{"formula": "CoWTe4", "sg": "P21/m", "xc": "r2SCAN+rVV10", "unit cell volume (Z = 2) [Å³]": 298.3, "volume per atom [Å³]": 24.86}
{"formula": "GdAlO3 perovskite", "sg": "Pnma, orthorhombic", "xc": "r2SCAN+rVV10", "cell volume (20 atoms) [Å³]": 205.6}
{"formula": "bismuth iron scandium oxide (Bi2FeScO6)", "sg": "P4/mmm, tetragonal", "xc": "PBEsol+U", "unit cell volume (10 atoms) [Å³]": 119.7, "volume per atom [Å³]": 11.97}
{"formula": "Ca2ZnTeO6", "sg": "P21/c", "xc": "DFT (r2SCAN)", "unit cell volume [Å³]": 235.0, "number of atoms in the cell": 20, "volume per atom [Å³]": 11.75}